DFT results

r2SCAN run on Ga2CuPt2Tb (space group No. 65) finished: ρ_calc = 12.33 g/cm³, E_hull (compound itself excluded from the hull) = 68 meV/atom, N(EF) = 0.53 per eV per atom
HSE06 run on AgCu3Rb2Fr2Te4 (space group No. 8) finished: ρ_calc = 5.720 g/cm³, average distance from each atom to its closest neighbor = 3.038 angstrom, length of lattice vector a = 23.87 angstrom, unit-cell parameter b = 4.605 angstrom, lattice parameter c = 7.995 angstrom, lattice parameter β (conventional cell) = 109.6 degrees
r2SCAN run on iron mononitride (FeN) (space group No. 216) finished: ρ_calc = 5.28 g/cm³
r2SCAN+rVV10 run on SnSc2HgS6 (space group No. 141) finished: ρ_calc = 4.33 g/cm³, E_hull (compound itself excluded from the hull) = 45 meV/atom, E_coh = 4.38 eV/atom
r2SCAN run on InBe2Zr2 (space group No. 127) finished: ρ_calc = 6.26 g/cm³, E_hull (compound itself excluded from the hull) = -24 meV/atom, E_coh = 4.62 eV/atom, N(EF) = 0.45 per eV per atom
r2SCAN+rVV10 run on amorphous germanium-silicon-tellurium (8 at.% Ge, 28 at.% Si and 64 at.% Te) (remark: a learned potential made the glass) finished: volumetric mass density = 4.499 g/cm³, E = 17.989 GPa, mean number of nearest neighbours = 2.727, mean bond length = 2.558 angstrom, ΔEf = 0.031 eV/atom
r2SCAN0 run on Rh8Ga7MnF48 (space group No. 2) finished: ρ_calc = 5.11 g/cm³, E_hull (compound itself excluded from the hull) = 15 meV/atom
r2SCAN+U run on titanium(III) oxide (Ti2O3) (space group No. 15) finished: ρ_calc = 4.40 g/cm³ [experimental value: Ti2O3 (corundum type, R-3c): density = 4.58 g/cm³ (298 K)]
r2SCAN run on Al2ZnGeN4 (space group No. 31) finished: ρ_calc = 4.73 g/cm³, E_hull (compound itself excluded from the hull) = -3 meV/atom, E_coh = 4.95 eV/atom
r2SCAN+rVV10 run on amorphous As24Se68Te8 (remark: a learned potential made the glass) finished: volumetric mass density = 4.485 g/cm³, E = 15.088 GPa, mean number of nearest neighbours = 2.257, mean bond length = 2.441 angstrom, ΔEf = 0.023 eV/atom
r2SCAN run on Nb3ZnS6 (space group No. 182) finished: ρ_calc = 4.89 g/cm³, E_hull (compound itself excluded from the hull) = 22 meV/atom, E_coh = 5.07 eV/atom, N(EF) = 0.31 per eV per atom
r2SCAN run on Ni3NaO4 (space group No. 2) finished: ρ_calc = 5.90 g/cm³, E_hull (compound itself excluded from the hull) = 30 meV/atom, E_coh = 4.55 eV/atom, N(EF) = 0.29 per eV per atom